formula	symmetry	functional	result
V7(PO4)6	P-1	r²SCAN+U	mean Bader effective charge QB of V 1.86 e; mean Bader effective charge QB of P 3.89 e; mean Bader effective charge QB of O -1.51 e
ScZrIr2Ga4	Amm2	DFT (r2SCAN)	mean Bader effective charge QB of Sc 1.63 e; mean Bader effective charge QB of Zr 1.67 e; mean Bader effective charge QB of Ir -1.73 e; mean Bader effective charge QB of Ga 0.04 e
DyCo3P2	Pmmn	DFT (r2SCAN)	mean Bader effective charge QB of Dy 1.61 e; mean Bader effective charge QB of Co 0.01 e; mean Bader effective charge QB of P -0.82 e
HfZrCu6	R-3	DFT (r2SCAN)	mean Bader effective charge QB of Hf 1.55 e; mean Bader effective charge QB of Zr 1.54 e; mean Bader effective charge QB of Cu -0.52 e
Tl2PdSe2	Pbam	r²SCAN+rVV10	mean Bader effective charge QB of Tl 0.53 e; mean Bader effective charge QB of Pd 0.10 e; mean Bader effective charge QB of Se -0.58 e
MnVF6	P-1	r²SCAN+U	mean Bader effective charge QB of Mn 1.75 e; mean Bader effective charge QB of V 2.45 e; mean Bader effective charge QB of F -0.70 e
Sc3FeSi3	C2/m	DFT (r2SCAN)	mean Bader effective charge QB of Sc 1.50 e; mean Bader effective charge QB of Fe -0.58 e; mean Bader effective charge QB of Si -1.31 e
KCuZnS2	Cmme	DFT (r2SCAN)	mean Bader effective charge QB of K 0.85 e; mean Bader effective charge QB of Cu 0.35 e; mean Bader effective charge QB of Zn 0.91 e; mean Bader effective charge QB of S -1.06 e
Ba2In5As5	Pnma	r²SCAN+rVV10	mean Bader effective charge QB of Ba 1.38 e; mean Bader effective charge QB of In 0.59 e; mean Bader effective charge QB of As -1.14 e
K3PoS2	P-62m	r²SCAN+rVV10	mean Bader effective charge QB of K 0.80 e; mean Bader effective charge QB of Po -0.77 e; mean Bader effective charge QB of S -0.82 e
BaPtGa	P2_13	DFT (r2SCAN)	mean Bader effective charge QB of Ba 1.28 e; mean Bader effective charge QB of Pt -1.47 e; mean Bader effective charge QB of Ga 0.19 e
Ag2BiZnF8	P2/m	DFT (r2SCAN)	mean Bader effective charge QB of Ag 1.07 e; mean Bader effective charge QB of Bi 2.25 e; mean Bader effective charge QB of Zn 1.53 e; mean Bader effective charge QB of F -0.74 e
Ti2VSi2	P4/mbm	DFT (r2SCAN)	mean Bader effective charge QB of Ti 1.23 e; mean Bader effective charge QB of V 0.55 e; mean Bader effective charge QB of Si -1.51 e
CaHf2TeO8	Cmmm	DFT (r2SCAN)	mean Bader effective charge QB of Ca 1.61 e; mean Bader effective charge QB of Hf 2.73 e; mean Bader effective charge QB of Te 3.51 e; mean Bader effective charge QB of O -1.32 e
Y2SnSe4	Cmcm	r²SCAN+rVV10	mean Bader effective charge QB of Y 1.96 e; mean Bader effective charge QB of Sn 1.04 e; mean Bader effective charge QB of Se -1.24 e
V3Rh4Ge	P2_1	DFT (r2SCAN)	mean Bader effective charge QB of V 1.13 e; mean Bader effective charge QB of Rh -0.87 e; mean Bader effective charge QB of Ge 0.10 e